Calculated properties

Formula & Space group & Method & net spin moment [Bohr magnetons per atom] \\
\hline
Si$_{5}$B$_{2}$O$_{13}$ & #5 & r²SCAN+rVV10 & 0.00 \\